Computed values

When Ti₇ZrN₈ (space group Fm3̄m) (evaluated at temperature T = 300 K) is calculated with r2SCAN, the third-order anharmonic force in classically sampled thermal configurations as a percent of the harmonic force is 14 and the percent 4-phonon contribution to τ⁻¹ of heat-carrying phonons is 14.